Task: estimate the r²SCAN result for Rb₂Na(CO₃)₂ [R3̄m, No. 166].
Answer: DOS(E_F) 0.64 per eV per atom

Q: What does r2SCAN+U give for CoCrO4 [Cmcm] (at 600 K)?
A: The phonon frequency at 50% of cumulative κ_lat (grain size 100 nm) is 93 cm⁻¹ and the phonon frequency at 90% of cumulative κ_lat (grain size 100 nm) is 221 cm⁻¹.